## Au2AgGa (Pmc21)
PET-MAD, harmonic, at constant volume, on a structure that the potential relaxed and DFT didn't results
constant-volume heat capacity CV at 298 K (MLIP, harmonic approximation): 97.6 J/(mol K)

## GeWO5 (P-1)
PET-MAD, harmonic, at constant volume, on a structure that the potential relaxed and DFT didn't results
constant-volume heat capacity CV at 298 K (MLIP, harmonic approximation): 124.6 J/(mol K)

## RbAu3Sn4 (P4/mmm)
a learned potential, harmonic, at constant volume, without any electrons' part, on a structure that the potential relaxed and DFT didn't results
constant-volume heat capacity CV at 298 K (MLIP, harmonic approximation): 196.0 J/(mol K)

## lead zirconium oxide PbZrO4 (I41/a)
a learned potential, harmonic, at constant volume, without any electrons' part, on a structure that the potential relaxed and DFT didn't results
constant-volume heat capacity CV at 298 K (MLIP, harmonic approximation): 115.2 J/(mol K)

## lutetium platinum oxide Lu2PtO5 (P3m1)
PET-MAD, harmonic, at constant volume, on a structure that the potential relaxed and DFT didn't results
constant-volume heat capacity CV at 298 K (MLIP, harmonic approximation): 155.2 J/(mol K)

## Sr2Cu2HfS5 (C2/m)
a learned potential, harmonic, at constant volume, without any electrons' part, on a structure that the potential relaxed and DFT didn't results
constant-volume heat capacity CV at 298 K (MLIP, harmonic approximation): 231 J/(mol K)

## Cu4GeO4 (P42/n)
PET-MAD, harmonic, at constant volume, on a structure that the potential relaxed and DFT didn't results
constant-volume heat capacity CV at 298 K (MLIP, harmonic approximation): 180.0 J/(mol K)

## indium hafnium oxide In2HfO5 (P21/c)
PET-MAD, harmonic, at constant volume, on a structure that the potential relaxed and DFT didn't results
constant-volume heat capacity CV at 298 K (MLIP, harmonic approximation): 156.8 J/(mol K)